Calculated properties

Task: estimate the r2SCAN+U result for monoclinic Ca2O5Pu [C2/c].
Answer: field gradient Vzz (Ca) 2.37 ×10²¹ V/m², field gradient's asymmetry (Ca) 0.41, quadrupole coupling size (Ca) 2.34 MHz and highest NQR line (Ca) 0.493 MHz